LiMg₂Os₃ intermetallic [R3̄m, no. 166] by DFT (r2SCAN) => magnetic moment 0.00 μB per formula unit
Co₂CuNi intermetallic [Cmmm, no. 65] by DFT (PBE) (remark: another spin order may be lower) => magnetic moment 3.85 μB per formula unit
Ag3PS4 [P63mc] by r²SCAN+D4 => magnetic moment 0.00 μB per formula unit
chromium iron silicide (CrFe₃Si₄) [R3, no. 146] by DFT (PBE) (remark: other calculations of this phase find no net moment) => magnetic moment 1.60 μB per formula unit
Y₄ZnGa₃ intermetallic [Imm2, no. 44] by DFT (r2SCAN) => magnetic moment 0.97 μB per formula unit
VSbO₅ [C2/c, no. 15] by r²SCAN+U => magnetic moment 0.00 μB per formula unit
hexagonal Mn5Si3 [P63/mcm] by revPBE => magnetic moment 11.97 μB per formula unit
Na₂SiS₃ [Cmc2₁, no. 36] by DFT (r2SCAN) => magnetic moment 0.00 μB per formula unit
nickel palladium tin oxide (Ni₂PdSnO₅) [P1, no. 1] by r²SCAN+U+rVV10 => magnetic moment 0.82 μB per formula unit
Sc₂Ni₂In intermetallic [P4/mbm, no. 127] by DFT (PBEsol) => magnetic moment 0.00 μB per formula unit
GdAsO₄ (gadolinium orthoarsenate) [P4/nbm, no. 125] by DFT (r2SCAN) => magnetic moment 0.00 μB per formula unit
beryllium phosphide (BeP) [I4/mmm, no. 139] by DFT (r2SCAN) => magnetic moment 0.00 μB per formula unit
Nb4AlC2 [P63/mmc] by DFT (PBEsol) => magnetic moment 0.00 μB per formula unit
niobium aluminum boride (Nb₂AlB₂) [Cmmm, no. 65] by DFT (r2SCAN) (remark: the magnetic order is undecided) => magnetic moment 0.43 μB per formula unit
Hf5TaN6 [C2/m] by DFT (r2SCAN) => magnetic moment 0.00 μB per formula unit
YRh3Ga2 [P6/mmm] by r²SCAN+rVV10 => magnetic moment 0.00 μB per formula unit